Computed values

Compound & Symmetry & Method & Result \\
\hline
Ti10FeSb5 & I422 & r²SCAN & unit-cell volume (Z = 2) 573.4 Å³ \\
zinc-blende HgTe & - & GGA-PBEsol & unit-cell volume (8 atoms) 275.9 Å³; volume per atom 34.49 Å³ \\
TaNb2B4 & Immm & r²SCAN & unit-cell volume (Z = 2) 145.7 Å³ \\
TaPt5 & C2/m & r²SCAN+rVV10 & unit-cell volume 184.2 Å³; number of formula units Z 2 \\